First-principles data

[r2SCAN meta-GGA] orthorhombic N5Ni2Th2Y (space group Immm, no. 71): calculated density = 9.29 g/cm3, cohesive energy per atom = 6.13 eV/atom, N(EF) = 0.234 per eV per atom
[DFT (PBEsol)] IrHg2 (space group P4/mmm) (remark: doubtful): average vF = 7.123 10⁵ m/s